NiSi3 [P21/m]
functional: r2SCAN
λ_dip (reflectance): 580 nm
reflectivity at the dip: 53 %

CaNi4Bi12 [Im-3]
functional: r2SCAN+rVV10
λ_dip (reflectance): 460 nm
reflectivity at the dip: 58 %

BaRhAg2In4 [R-3m]
functional: r2SCAN
λ_dip (reflectance): 480 nm
reflectivity at the dip: 44 %

Tl3(SeH)4 [P-1]
functional: r2SCAN+rVV10
λ_dip (reflectance): 500 nm
reflectivity at the dip: 18 %

Ti3Cu4In [P4/mmm]
functional: r2SCAN
λ_dip (reflectance): 400 nm
reflectivity at the dip: 36 %

Sc6AsSe5 [C2/m]
functional: r2SCAN
λ_dip (reflectance): 510 nm
reflectivity at the dip: 7 %

CaPt2InSi [P4/nmm]
functional: r2SCAN
λ_dip (reflectance): 700 nm
reflectivity at the dip: 62 %

Mg3Ir2Ga9 [Immm]
functional: r2SCAN
λ_dip (reflectance): 480 nm
reflectivity at the dip: 57 %